Simulation summary

The (20-21) surface of hexagonal FeGe [P6/mmm] was studied in DFT-r2SCAN, where its surface formation energy equals 1.4 J m⁻².
spinel Al₅CuS₈ was studied in the study of doping limits (r2SCAN, against HSE06's band edges), where its n-type pinning energy below the CBM equals 0.51 eV, its VBM-referenced Fermi energy at the hole-doping limit equals 0.39 eV and its larger of the doping-limit offsets E_C − E_lim(n) and E_lim(p) − E_V equals 0.51 eV.
Within DFT-PBEsol, Sn2Si2CGe3 [Amm2] (at 6 GPa) is found to have a lowest optical-branch frequency at the BZ center (negative for an imaginary mode) of 24.91 cm-1.
Within r2SCAN + spin-orbit coupling, monoclinic InSb₂S₄Cl [C2/m] is found to have a σ/τ (undoped, 900 K) of 0.00024 ×10¹⁸ per Ω m s.
hexagonal WN₂ [P-6m2] (under biaxial strain of +2.4% in the (10-10) plane) was studied in DFT-r2SCAN, where its lowest optical-branch frequency at the BZ center (negative for an imaginary mode) equals 525.9 cm-1, its average high-frequency dielectric constant equals 13.90 and its directionally averaged long-wavelength refractive index equals 3.728.
Interstitial Cu in CaCu2S2 [P-3m1] (in the growth that favours it most) was studied in r2SCAN with HSE06 band edges, where its defect formation energy of the +1 charge state for E_F at the valence band edge equals 0.58 eV, its defect formation energy of the 0 charge state for E_F at the valence band edge equals 2.84 eV and its defect formation energy of the -1 charge state for E_F at the valence band edge equals 5.24 eV.
Within r2SCAN+rVV10, melt-quenched amorphous Ga₀.₁₂Se₀.₅₃S₀.₃₅ (remark: a learned potential made the glass) is found to have a specific heat capacity in the harmonic approximation at 100 K of 0.257 J g⁻¹ K⁻¹, a specific heat capacity in the harmonic approximation at 150 K of 0.313 J g⁻¹ K⁻¹, a specific heat capacity in the harmonic approximation at 200 K of 0.345 J g⁻¹ K⁻¹, a specific heat capacity in the harmonic approximation at 250 K of 0.364 J g⁻¹ K⁻¹, a specific heat capacity in the harmonic approximation at 300 K of 0.375 J g⁻¹ K⁻¹ and a specific heat capacity in the harmonic approximation at 400 K of 0.388 J g⁻¹ K⁻¹.
rhombohedral ScBiTe₃ [R3m] was studied in r2SCAN+rVV10, where its theoretical density equals 6.46 g/cm³, its formation energy with respect to competing phases equals 26 meV atom⁻¹ and its cohesive energy (E_coh) equals 3.68 eV atom⁻¹.
tetragonal Sn₂In₆RhLa₂ [P4/mmm] was studied in DFT-r2SCAN, where its unscreened free-carrier plasma energy ħω_p equals 4.36 eV, its lowest of the three principal unscreened plasma energies equals 3.35 eV, its energy of the lowest plasmon mode equals 12.50 eV, its −Re(ε)/Im(ε) at a wavelength of 633 nm equals 0.46, its solar absorptance of an opaque sample equals 33 % and its luminous transmittance T_lum for a 10 nm thin film equals 21 %.
Within r2SCAN+rVV10, a hexagonal tungsten mononitride (0001)/hexagonal InGaO₃ (0001) junction is found to have a minimum distance across the interface d_min of 1.69 Å and an interface dipole potential of 0.34 eV.
orthorhombic Cd₂Sr₃O₅ [Immm] was studied in MACE-MPA-0 (machine-learned potential), where its lowest optical-branch frequency at the BZ center (negative for an imaginary mode) equals -110.9 cm-1.
Within r2SCAN+rVV10, rhombohedral BiLa₅Sb₄ [R-3m] is found to have an average net Bader charge per La atom of 1.59 e, an average net Bader charge per Bi atom of -1.53 e and an average net Bader charge per Sb atom of -1.61 e.
AgCd2AlTe4 [I-42m] was studied in MACE-MPA-0+D3(BJ) (machine-learned potential), where its formation enthalpy equals -0.3 eV atom⁻¹.
a PbFI/lead iodide heterobilayer was studied in r2SCAN+rVV10, where its interface binding energy equals 8.69 meV Å⁻² and its d_int equals 3.785 Å.
orthorhombic C₇H₄EuO₅P [Pna2₁] was studied in r2SCAN+rVV10, where its average net Bader charge per Eu atom equals 2.26 e, its average net Bader charge per H atom equals 0.08 e, its average net Bader charge per C atom equals 0.13 e, its average net Bader charge per P atom equals 3.70 e and its average net Bader charge per O atom equals -1.43 e.
Within r2SCAN+U shifted to the HSE06 gap, cubic FeNa₆Cl₈ [Fm-3m] is found to have an energy at which direct absorption first reaches 10 per micrometre of 6.05 eV, a direct absorption coefficient at 589 nm of 0.00 per μm and an ideal solar cell efficiency for a 0.5 μm thick absorber with direct absorption only of 0.0 %.
a C49 zirconium disilicide (010)/γ-Sr₂GeSe₄ (100) junction was studied in r2SCAN+rVV10, where its minimum distance across the interface d_min equals 2.64 Å and its interface dipole potential equals 0.34 eV.
monoclinic UBa₂Na₃S₆ [C2/m] was studied in r2SCAN+rVV10 shifted to the HSE06 gap, where its long-wavelength index of refraction equals 2.13, its high-frequency relative permittivity equals 4.52, its index of refraction at 589 nm equals 2.23, its optical birefringence (λ → ∞) equals 0.065, its birefringence (λ = 589 nm) equals 0.073 and its Abbe number equals 13.
Within r2SCAN+U, orthorhombic NiLa₄LiO₈ [Cmmm] is found to have an electric field gradient (EFG) V_zz at lithium nuclei of 0.127 ×10²¹ V/m², a Li-site field-gradient asymmetry parameter of 0.02, an absolute value of the nuclear quadrupole coupling constant of lithium of 0.123 MHz, a highest NQR transition frequency for Li of 0.061 MHz, an electric field gradient (EFG) V_zz at nickel nuclei of 2.95 ×10²¹ V/m² and a Ni-site field-gradient asymmetry parameter of 0.05.
Within r2SCAN shifted to the HSE06 gap, rhombohedral Tl₂TiI₆O₁₈ [R-3] is found to have a long-wavelength index of refraction of 2.12, a high-frequency relative permittivity of 4.50, an index of refraction at 589 nm of 2.20, an optical birefringence (λ → ∞) of 0.057, a birefringence (λ = 589 nm) of 0.053 and an Abbe number of 19.
Within DFT-r2SCAN, triclinic Cr₂CuSrO₈ [P-1] is found to have a ΔE_hull of 61 meV atom⁻¹, a cohesive energy (E_coh) of 4.89 eV atom⁻¹ and a theoretical density of 4.26 g/cm³.
tetragonal TlPO₃ [P-42₁c] was studied in DFT-r2SCAN, where its ΔE_hull equals 0.0 meV atom⁻¹, its cohesive energy (E_coh) equals 4.78 eV atom⁻¹, its theoretical density equals 5.83 g/cm³ and its formation energy per atom including spin-orbit coupling equals -1.948 eV atom⁻¹.
Mn on Ba's site in Ba3P2Se8 [P21/c] (site 4e at 0.42 0.52 0.33) was studied in r2SCAN+rVV10 with HSE06 band edges, where its number of unpaired electrons (q = +1) equals 4, its number of unpaired electrons (q = 0) equals 5 and its number of unpaired electrons (q = -1) equals 4.
Within DFT-r2SCAN, orthorhombic VNb₂B₄ [Immm] is found to have a nearest-neighbour spacing d(B–B) of 1.71 Å, a shortest Nb–B bond length of 2.34 Å and a shortest V–B bond length of 2.39 Å.
monoclinic BaGeS₂ [P2₁/c] (300 K) was studied in r2SCAN+rVV10, where its lattice thermal conductivity (κ_l) along [100] equals 1.2 W/m-K, its b-direction phonon thermal conductivity k_ph equals 0.58 W/m-K and its κ_ph ∥ c equals 1.1 W/m-K.
Within DFT-r2SCAN, rhombohedral Zn₁₅Rh₂Y₂ [R-3m] (remark: metallic, and in good metals electrons carry most of the heat) is found to have a ratio of bulk to shear moduli (K/G) of 2.03, a longitudinal sound velocity of 4.69 km/s, a transverse sound velocity of 2.56 km/s, a Debye velocity of 2.86 km/s, a θ_D of 342 K and a κ_L,min of 0.88 W/m-K.
triclinic C₁₄H₁₄O₃P₂S [P-1] was studied in r2SCAN+rVV10, where its ΔE_hull equals 138 meV atom⁻¹, its cohesive energy (E_coh) equals 4.97 eV atom⁻¹ and its theoretical density equals 1.55 g/cm³.
Tl2HgUCl6 [P1] was studied in r2SCAN+U, where its calculated minimum direct band gap equals 1.73 eV and its calculated electronic band gap E_g with SOC included equals 1.59 eV.
Within r2SCAN+rVV10, lead (111)/Si-terminated X1 oxyorthosilicate-type lanthanum oxyorthosilicate (010) (remark: this method failed a lab check: a work of adhesion's change between two substrates) is found to have a work of separation of 0.440 J m⁻², a metal–substrate work of adhesion W_a (not exceeding 2σ_metal) of 0.442 J m⁻² and a contact angle of 92.9 degrees.
Within r2SCAN+rVV10, amorphous Ta50Bi30Ti20 oxide (remark: a learned potential made the glass; this method failed its lab check; its conductivities tend to be low) is found to have a thermal conductivity (Allen-Feldman, 300 K) of 0.665 W/m-K and a heat diffusivity at 300 K of 0.295 mm²/s.
monoclinic MoGa₂MnO₆ [C2/c] (300 K) was studied in r2SCAN+U, where its lattice component of thermal conductivity (κ_l) equals 11 W/m-K, its isotopically pure lattice thermal conductivity equals 11 W/m-K, its lattice thermal conductivity κ_L for 100 nm grains equals 5.7 W/m-K, its lattice component of thermal diffusivity equals 3.9 mm²/s, its C_V equals 2.69 MJ/(m³ K) and its anharmonic phonon linewidth as a percentage of phonon frequency (weighted by heat capacity) equals 1.5.
a monoclinic Zn₃Mo₂O₉ (001)/tetragonal Ba₄Sb₂O (001) junction was studied in r2SCAN+rVV10, where its work of separation equals 1.13 J m⁻², its minimum distance across the interface d_min equals 2.53 Å and its interface dipole potential equals -0.342 eV.